DFT results

MnAl2Ge2 [P-3m1] by r2SCAN meta-GGA => magnetic moment 0.00 μB/formula unit
full-Heusler Co2FeSi by v2-sregTM => net magnetic moment 5.76 μB/formula unit
CrIn2SbO8 [Cmmm] by HSE06 hybrid DFT (remark: other calculations of this phase find no net moment) => magnetic moment 1.00 μB/formula unit
KLaPt6Y [No. 164] by r2SCAN meta-GGA => net magnetic moment 0.00 μB/formula unit
SSc4Se5 [No. 22] by r²SCAN+rVV10 => magnetic moment per formula unit 0.00 μB
AuBr2Cl2K2 [No. 69] by r²SCAN+rVV10 => magnetic moment 0.00 μB/formula unit
I8Na6Ti [No. 225] by r2SCAN meta-GGA (remark: the magnetic order is undecided) => M_tot 2.00 μB per formula unit
CFeMn2Ta [No. 123] by r2SCAN meta-GGA => net moment per formula unit 0.31 μB
AuBi2O6Ru [No. 146] by WC => net magnetic moment 0.33 μB/formula unit
Y2Ag7O2Br7Cl2 [P4/nmm] by r2SCAN meta-GGA => total spin moment 0.00 μB/formula unit
Tl2MnF6 [P-3m1] by AM05 (remark: other calculations of this phase find no net moment) => magnetic moment 3.00 μB/formula unit
Fe2NaO3 [No. 12] by r²SCAN+U => magnetic moment 0.00 μB/formula unit